Q: What does DFT (r2SCAN) give for BaCu2SiS4 (space group I222)?
A: The powder d is 9.35 pm/V, the largest d with pump and harmonic polarised alike is 12.8 pm/V and the Miller ratio is 0.099 pm/V.

Q: What does DFT (r2SCAN) give for Ag3NSeO3 (space group #161)?
A: The powder d is 11.6 pm/V, the largest d with pump and harmonic polarised alike is 17.2 pm/V and the Miller ratio is 0.166 pm/V.

Q: What does DFT (r2SCAN) give for Ag2BaGeSe2S2 (space group #5)?
A: The powder d is 11.7 pm/V, the largest d with pump and harmonic polarised alike is 16.4 pm/V and the Miller ratio is 0.068 pm/V.

Task: estimate the DFT (r2SCAN) result for ordered CdTe0.5Se0.25S0.25 (space group #121).
Answer: powder d 33.6 pm/V, largest d with pump and harmonic polarised alike 45.9 pm/V and Miller ratio 0.164 pm/V